We ran r2SCAN+U on Ba₄Pu₃MoO₁₂ (space group P1̄) and found that its net magnetic moment μ is 0.00 μB per atom.

We ran r2SCAN+rVV10 on K₂BaSbF (space group P4/mmm) and found that its atomic volume is 29.8 Å^3/atom.

When amorphous 88.3SiO₂·8.9Ta₂O₅·2.8Sc₂O₃ is calculated with r²SCAN (remark: a learned potential made the glass), the form. energy is -2.943 eV/atom.

We ran r2SCAN+rVV10 on La₂SnBi₅ (space group Cmmm) and found that its modulus of rigidity (G) is 14.0 GPa, its tensile modulus is 38.8 GPa, its Poisson's ratio is 0.39, its theoretical density is 9.88 g/cm³, its inverse volume compressibility is 58.2 GPa and its universal elastic anisotropy (AU) is 2.7.

We ran evGW@r2SCAN on KTaAs2 (space group I-42d) (+0.8% biaxial strain in the (001) plane) and found that its calculated energy gap is 1.19 eV.

We ran r²SCAN on Hf₄ZrC₄ (space group Cm) and found that its theoretical density is 11.23 g/cm³, its energy relative to competing phases is 11 meV/atom, its atomization energy per atom is 7.84 eV/atom and its density of states at the Fermi level is 0.23 per eV per atom.

We ran r2SCAN+rVV10 on Tl₃BiPu₂Te₆ (space group C2/m) and found that its number of 6d electrons per plutonium atom in filled states is 2.1, its number of 5f electrons per plutonium atom in filled states is 5.4, its occupied Pu 5f band center relative to the valence band maximum is -0.81 eV, its number of 5s electrons per tellurium atom in filled states is 1.7, its occupied Te 5s band center relative to the valence band maximum is -10.62 eV and its number of 5p electrons per tellurium atom in filled states is 4.4.

When La₃InO₃ (space group C2/m) is calculated with r²SCAN, the E_f is -2.81 eV/atom.

When crystalline Rh3Ni on amorphous Al2O3 with 7 O/nm² between them is calculated with r²SCAN (remark: a learned potential made the glass; this method failed its lab check), the WF_eff is 6.363 eV.

We ran r²SCAN on CdMnGa₄S₈ (space group P4̄) and found that its valence-band separation Ev1 − Ev2 within the VBM spin channel is 0.11 eV.

We ran r2SCAN+rVV10 on K2N2Se (space group C2/c) and found that its number of 3p electrons per potassium atom in filled states is 6.0, its occupied K 3p band center relative to the valence band maximum is -13.37 eV, its number of 2p electrons per nitrogen atom in filled states is 3.1, its occupied N 2p band center relative to the valence band maximum is -7.57 eV, its number of 4p electrons per selenium atom in filled states is 5.3 and its occupied Se 4p band center relative to the valence band maximum is -0.25 eV.

We ran r2SCAN+rVV10 on amorphous Hf38Zr24Ta21Nb17 oxide (remark: a learned potential made the glass) and found that its glass-limit thermal conductivity at 300 K from Cahill's formula is 0.90 W/m-K, its Cahill–Pohl κ_min in the high-temperature limit is 0.99 W/m-K, its longitudinal sound velocity is 4.76 km s⁻¹ and its transverse speed of sound is 2.47 km s⁻¹.

When amorphous 34.2Ta₂O₅·34.9ZrO₂·30.9TiO₂ is calculated with r²SCAN (remark: a learned potential made the glass), the static relative permittivity is 18.788.

We ran r²SCAN on Fe₅Al₃ (space group Cmmm) and found that its imaginary dielectric function ε2 (interband only) at 0.5 eV is 49, its imaginary dielectric function ε2 (interband only) at 0.75 eV is 28, its imaginary dielectric function ε2 (interband only) at 1 eV is 23, its imaginary dielectric function ε2 (interband only) at 1.25 eV is 15, its imaginary dielectric function ε2 (interband only) at 1.5 eV is 13 and its imaginary dielectric function ε2 (interband only) at 2 eV is 15.

We ran r2SCAN+D3(BJ) on B₄AsP₃ (space group Cm) and found that its CBM effective mass is 0.34 mₑ.

We ran r²SCAN on Be₂Ge₂AsP₃ (space group C2) and found that its bulk modulus B is 87 GPa.